Bi2S6O21 in P-1, electron transport / r2SCAN+SOC (remark: The electrons are so heavy that they may hop rather than move in bands, which the calculation assumes) / Seebeck coefficient at 900 K and a carrier concentration of 1e+18 cm⁻³: -738 μV/K / Seebeck coefficient at 900 K and a carrier concentration of 1e+19 cm⁻³: -540 μV/K / Seebeck coefficient at 900 K and a carrier concentration of 1e+20 cm⁻³: -340 μV/K / Seebeck coefficient at 900 K and a carrier concentration of 1e+21 cm⁻³: -132 μV/K
CsBiO2 in C2/c, holes / r2SCAN+SOC / Seebeck coefficient at 900 K and a carrier concentration of 1e+18 cm⁻³: 794 μV/K / Seebeck coefficient at 900 K and a carrier concentration of 1e+19 cm⁻³: 596 μV/K / Seebeck coefficient at 900 K and a carrier concentration of 1e+20 cm⁻³: 397 μV/K / Seebeck coefficient at 900 K and a carrier concentration of 1e+21 cm⁻³: 197 μV/K